DFT results

compound, symmetry, functional, result
BaCuAsS4, I-4, r2SCAN+rVV10 shifted to the HSE06 gap, long-wavelength limit of the optical refractive index n∞ 2.48; high-frequency relative permittivity 6.16; refractive index n (λ = 589 nm) 2.95; birefringence Δn at long wavelengths 0.261; birefringence Δn at 589 nm 0.094; absorption threshold for vertical transitions at α = 1 μm⁻¹ 2.12 eV
triclinic C8H15AlN4O8P2, P-1, r2SCAN+rVV10 shifted to the HSE06 gap, long-wavelength limit of the optical refractive index n∞ 1.61; high-frequency relative permittivity 2.59; refractive index n (λ = 589 nm) 1.63; birefringence Δn at long wavelengths 0.163; birefringence Δn at 589 nm 0.176; V-number 47